Calculated properties

With r2SCAN, we obtain for Pb2SnZnTe4 (Pm) a volume of the unit cell (8 atoms) of 308.8 Å³.
Calculations on ScInAlN3 (C2/m) with LDA yield a unit cell volume (24 atoms) of 253.3 Å³.
With PET-OMat-S (machine-learned potential), we obtain for InGaNSb (Pmn21) a cell volume (Z = 2) of 175.3 Å³.
With PET-OMAD-S (machine-learned potential), we obtain for SrGaSnH (P3m1) a unit-cell volume (4 atoms) of 84.61 Å³ and a volume per atom of 21.15 Å³.